[HSE06] Ag2CdSiTe4 (I-42m), (112) surface, outermost layer Te, subsurface Ag2CdSi, from the bulk band edges: surface IP = 6.13 eV
[r²SCAN+U] Ba2MnNbO6 (C2/c), 600 K: lattice thermal conductivity along the a axis = 3.3 W/(m·K), lattice thermal conductivity along [010] = 2.7 W/(m·K), lattice part of the thermal conductivity along c = 3.1 W/(m·K)